HSE06 hybrid DFT gives antiperovskite Er$_3$AlC an intrinsic thermopower at 300 K of -29 uV/K, an intrinsic thermopower at 600 K of -31 uV/K and an intrinsic thermopower at 900 K of -25 uV/K. r²SCAN+U predicts that AgNiCl$_2$F$_3$ in C2/c has a per-atom electron population of the occupied F(2p) states of 5.6 and an occupied F 2p band center relative to the valence band maximum of -2.97 eV. DFT-LDA gives MnNi in Pmma a magnetic moment of 0.00 μ_B/atom. HSE06+SOC gives holes in BaCaMgAs2 in Cmc21 a S (600 K, doping 1e+18 cm⁻³) of 508 uV/K, a S (600 K, doping 1e+19 cm⁻³) of 313 uV/K, a S (600 K, doping 1e+20 cm⁻³) of 147 uV/K and a S (600 K, doping 1e+21 cm⁻³) of 55 uV/K. r2SCAN meta-GGA gives HfNi$_{12}$Al$_3$ in P4/mmm an average QTAIM charge of Hf of 1.58 e, an average QTAIM charge of Ni of -0.64 e and an average QTAIM charge of Al of 2.02 e. r2SCAN meta-GGA predicts that kyanite (Al$_2$SiO$_5$) has a lattice thermal conductivity along the most conductive direction at 300 K (BTE, r2SCAN) of 26.70 W/m·K. r²SCAN+rVV10 gives CsAgO in I4/mmm a VB1–VB2 splitting of 0.43 eV. r²SCAN+rVV10 predicts that CaSn3Se4 in Pm has an average QTAIM charge of Ca of 1.51 e, an average QTAIM charge of Sn of 0.90 e and an average QTAIM charge of Se of -1.05 e. r2SCAN meta-GGA predicts that rhombohedral SrUO$_4$ (at 300 K) has a lattice thermal conductivity (κ$_l$) along [100] of 8.2 W/m·K, a b-direction phonon thermal conductivity k$_{ph}$ of 8.2 W/m·K and a c-axis lattice thermal conductivity of 8.0 W/m·K. r²SCAN+SOC gives In$_2$Te$_2$S in C2/m an intrinsic Seebeck coefficient along the direction of highest electrical conductivity at 900 K of -457 uV/K and an intrinsic thermopower along the second most conductive direction at 900 K of -784 uV/K. mBJ predicts that ScAgSe$_2$ in P-3m1 (+2.25% biaxial strain in the (10-10) plane, other dimensions held) (remark: doubtful) has a m$_e$* of 0.77 m_e. r²SCAN+U predicts that UNb3O10 in Fddd has a G-modulus of 78.3 GPa, an E of 201 GPa, a Poisson's coefficient ν of 0.28, a mass density of 5.91 g/cm3, a K of 155 GPa and an elastic anisotropy (universal index) of 1.4. r²SCAN+rVV10 shifted to the HSE06 gap predicts that Sr$_3$SnH$_2$ in Cmcm has an a-axis refractive index at 589 nm of 2.52, an index of refraction along b at a wavelength of 589 nm of 3.14 and a refractive index n in the crystallographic c direction at λ = 589 nm of 2.59. r²SCAN+U+rVV10 shifted to the HSE06 gap gives FeAuBrCl$_3$ in P1 a n$_∞$ of 2.09, an optical permittivity ε$_{opt}$ of 4.37, an index of refraction at 589 nm of 2.27, an optical anisotropy Δn in the long-wavelength limit of 0.249, a birefringence at 589 nm of 0.341 and an E$_{onset}$ (direct absorption, α = 1/μm) of 2.61 eV. r2SCAN meta-GGA predicts that ErOsB2 in Pnma has a B-site field-gradient asymmetry parameter of 0.96, an abs(C$_Q$) for B of 0.373 MHz and a highest nuclear quadrupole resonance frequency of boron of 0.213 MHz. r2SCAN meta-GGA predicts that Ag(BF4)Cl in P4/nmm has a B–F nearest-neighbor distance of 1.40 Å, an Ag–F nearest-neighbor distance of 2.32 Å and an Ag–Cl nearest-neighbor distance of 2.36 Å.